1. CaAl2Si2-type BaMg2As2: LDA cell volume 128.4 Å³, number of atoms in the cell 5